{"compound": "Ca₂SnZn", "space_group": "Fm-3m, no. 225", "system": "Mössbauer hyperfine parameters of 119Sn", "method": "DFT-r2SCAN", "isomer shift (IS) at the Sn site relative to CaSnO₃ or SnO₂ [mm/s]": 1.97, "electric quadrupole splitting at the tin nucleus [mm/s]": 0.00}
{"compound": "Ga₄IrRh₃", "space_group": "P4/mmm, no. 123", "method": "DFT-r2SCAN", "single-crystal elastic constant C11 [GPa]": 320, "single-crystal elastic constant C12 [GPa]": 161, "single-crystal elastic constant C13 [GPa]": 178, "single-crystal elastic constant C33 [GPa]": 296, "single-crystal elastic constant C44 [GPa]": 79.0, "single-crystal elastic constant C66 [GPa]": 42.7}
{"compound": "ZrNbSnS6", "space_group": "P-31c", "method": "rev-vdW-DF2", "density of states N(E) averaged over approximately E_F ± 0.4 eV [states/eV per atom]": 0.260}
{"compound": "Rb2KCrF6", "space_group": "I4/m", "method": "r²SCAN+U", "remark": "without LO-TO splitting", "highest phonon wavenumber at q = 0 (without LO–TO splitting) [cm⁻¹]": 579}
{"compound": "Co3O4", "space_group": "Fd-3m", "method": "r²SCAN+U", "conduction-band density-of-states effective mass [m₀]": 3.2, "N_c at 300 K [cm^-3]": 1.4e+20, "energy separation to the next conduction band of the same spin [eV]": 0.00, "m_h* [m₀]": 5.0, "hole DOS effective mass [m₀]": 11, "N_v at 300 K [cm^-3]": 9e+20}
{"compound": "C4H6N2O3", "space_group": "P212121", "method": "r²SCAN+rVV10", "2p-projected electron count per N site in the occupied bands": 2.7, "centroid of the occupied N 2p PDOS (E_VBM = 0) [eV]": -5.08}
{"compound": "Pt₂Sc₃Sn₃", "space_group": "P-62m, no. 189", "system": "(10-10)-oriented surface, 19.3 Å thick layer", "method": "DFT-HSE06", "calculated electronic band gap [eV]": 0.00}
{"compound": "MgCd4S5", "space_group": "I-4", "system": "(210) surface, ending in MgCd4S5 over MgCd4S5", "method": "r²SCAN+rVV10", "directionally averaged tensile surface stress [N/m]": 0.1}